| crystal | space group | method | result |
|---|---|---|---|
| Pb2SiO4 | C2/c | r2SCAN | average Bader volume of Pb 24.0 Å3; average Bader volume of Si 2.8 Å3; average Bader volume of O 15.5 Å3 |
| K$_2$O$_2$S$_2$U | C2/m | r2SCAN | 3p orbital population per K atom (occupied states) 6.0; centroid of the occupied K 3p PDOS (E$_{VBM}$ = 0) -12.37 eV; 6d orbital population per U atom (occupied states) 2.3; centroid of the occupied U 6d PDOS (E$_{VBM}$ = 0) -3.61 eV; 5f orbital population per U atom (occupied states) 2.7; centroid of the occupied U 5f PDOS (E$_{VBM}$ = 0) -2.07 eV |